Computed values

With DFT-HSE06, we obtain for ZnInAl2As3Se in Pmm2 a total spin moment of 0.00 μB per formula unit.
With DFT-r2SCAN, we obtain for B1 Si1 V1 in No. 63 a net magnetic moment per f.u. of 0.00 μ_B.
Calculations on Hf1 N2 U1 in No. 131 with DFT-r2SCAN yield a net moment per formula unit of 1.78 μB.
With rev-vdW-DF2, we obtain for Br4 Pt1 Tl2 in No. 65 a net moment per formula unit of 0.00 μB.
With r²SCAN+rVV10, we obtain for Br1 Pu1 S1 in No. 59 a net magnetic moment per f.u. of 0.00 μ_B.
Calculations on As3 Ba7 in No. 186 with DFT-r2SCAN (remark: the magnetic order is undecided) yield a magnetic moment of 1.0 μB/formula unit.
With r²SCAN+rVV10, we obtain for BeSiN$_2$ (beryllium silicon nitride) in No. 26 a total magnetic moment of 0.00 μB/formula unit.
With DFT-PBEsol, we obtain for rhombohedral europium oxyfluoride (remark: other calculations of this phase find no net moment) a total spin moment of 6.0 μB/formula unit.
With DFT-PBE, we obtain for InMnO3 in P63/mmc (remark: other calculations of this phase find no net moment) a total magnetic moment of 3.95 μB per formula unit.
Calculations on As4 Si2 Sr3 in No. 15 with r²SCAN+rVV10 yield a total magnetic moment of 0.00 μB/formula unit.
With DFT-r2SCAN, we obtain for Co1 F8 Ru1 in No. 2 (remark: the magnetic order is undecided) a net magnetic moment of 0.00 μB/formula unit.
With DFT-r2SCAN, we obtain for Cu2 Ni1 W1 in No. 6 a magnetic moment per formula unit of 0.00 μB.
With DFT-r2SCAN, we obtain for CaBiF7 in Cmcm a net magnetic moment of 0.00 μB per formula unit.
With GAM, we obtain for Al4 Cr1 Ru5 in No. 123 (remark: other calculations of this phase find no net moment) a net moment per formula unit of 1.17 μB.
With DFT-PBE, we obtain for CaO·H$_2$O in No. 59 a net moment of 0.00 μB/formula unit.
With r²SCAN+U, we obtain for O5 Ti2 Y1 in No. 59 a net magnetisation of 1.00 μB per formula unit.